Simulation summary

Compound  Symmetry  Theory  Result
PtCu₃Al₈  No. 21  EAM (force field)  cell volume 384.5 Å³; number of atoms in the cell 24; volume per atom 16.02 Å³
Zr₂Co₂Cu  No. 15  r²SCAN  cell volume 305.5 Å³; number of atoms in the cell 20
TiIrBi  No. 216  WC  cell volume (Z = 4) 243.6 Å³; volume per atom 20.30 Å³
YCuP  P-6m2  DFT-LDA  cell volume 49.81 Å³; number of atoms in the cell 3
Rh₅NiAl₆  No. 71  HISS  cell volume 306.6 Å³; number of formula units Z 2; volume per atom 12.77 Å³
CdSnBr₄  No. 12  DFT-LDA  cell volume 353.4 Å³; number of atoms in the cell 12
Al₄B₂N₃P₃  No. 156  rev-vdW-DF2  cell volume (Z = 1) 148.9 Å³
KPd₃Si  No. 221  GGA-PBE  cell volume (Z = 1) 103.1 Å³
PaAl₂  No. 166  GGA-PBE  cell volume (hexagonal axes) 181.4 Å³; number of formula units Z 3; volume per atom 20.16 Å³
EuCd₂P₂  No. 164  r²SCAN+rVV10  cell volume 113.8 Å³; number of atoms in the cell 5
rock-salt LaN  Fm-3m  GGA-PBE  cell volume 149.3 Å³; number of atoms in the cell 8; volume per atom 18.66 Å³
Ta₅Hg  No. 123  HSE  cell volume (Z = 1) 111.7 Å³; volume per atom 18.61 Å³
NiMnV₂O₆  No. 1  r²SCAN+U  cell volume 102.0 Å³; number of atoms in the cell 10; volume per atom 10.20 Å³
NaCa2PO  P4/mmm  GGA-PBEsol  cell volume (Z = 1) 92.01 Å³
Bi2InSbTe6  Cm  DFT-LDA  cell volume 638.0 Å³; number of atoms in the cell 20
NaNCO  No. 160  RPBE  cell volume (hexagonal axes, 12 atoms) 192.1 Å³
B3 MgTe  -  PET-MAD-S 1.6 (machine-learned potential)  cell volume (8 atoms) 269.7 Å³
SnSi₂O₆  No. 21  DFT-LDA  cell volume 280.3 Å³; number of atoms in the cell 18
Ba2Ag2SnAs  P-6m2  AM05  cell volume (6 atoms) 176.0 Å³
BaLaMgO2(BO3)  P4bm  r²SCAN  cell volume 235.8 Å³; number of atoms in the cell 18
MgCu₂O₄  No. 88  SevenNet-l3i5 (machine-learned potential)  cell volume 280.4 Å³; number of atoms in the cell 28; volume per atom 10.01 Å³
Au₂GaS₃  No. 9  r²SCAN  cell volume (24 atoms) 528.7 Å³
α-Bi₂Se₃  -  PET-OMat-S+D3(BJ) (machine-learned potential)  cell volume (hexagonal axes, Z = 3) 425.3 Å³; volume per atom 28.35 Å³
PbGeO₄  No. 109  PET-OMAD-S (machine-learned potential)  cell volume 283.3 Å³; number of formula units Z 4